Simulation summary

a-C-H-Si-N (25 at.% H, 19 at.% Si and 12 at.% N, balance C, density 2.730 g/cm³); r2SCAN+rVV10 (remark: a learned potential made the glass); modulus of elasticity 264.340 GPa; mean coordination 3.625; average distance between bonded atoms 1.679 Å; E_form -0.006 eV/atom; P 14.518 GPa
a-C-H (48 at.% H, balance C, density 2.288 g/cm³); r2SCAN+rVV10 (remark: a learned potential made the glass); modulus of elasticity 301 GPa; mean coordination 3.78; average distance between bonded atoms 1.500 Å; E_form 0.190 eV/atom; P 28 GPa
Nb12Ta6Bi4O13 (space group P4/mmm); r2SCAN; modulus of elasticity 205 GPa
a-Si–C–N (74 at.% Si, 6 at.% C and 20 at.% N, density 2.203 g/cm³); r2SCAN+rVV10 (remark: a learned potential made the glass); modulus of elasticity 119.423 GPa; average distance between bonded atoms 2.140 Å; E_form -0.056 eV/atom; P -5.833 GPa
a-Si-H-N-B (13 at.% H, 12 at.% N and 7 at.% B, balance Si, density 2.071 g/cm³); r2SCAN+rVV10 (remark: a learned potential made the glass); modulus of elasticity 94.181 GPa; mean coordination 3.787; average distance between bonded atoms 2.202 Å; E_form 0.038 eV/atom; P -2.553 GPa
a-Si-H-N-C (7 at.% H, 7 at.% N and 5 at.% C, balance Si, density 2.258 g/cm³); r2SCAN+rVV10 (remark: a learned potential made the glass); modulus of elasticity 113 GPa; mean coordination 3.90; average distance between bonded atoms 2.256 Å; E_form 0.146 eV/atom; P -1.4 GPa